Computed values

[GGA-PBEsol] Cs3SO4H (P-43m), uniaxial [111] strain of +1%: calculated smallest direct gap = 2.821 eV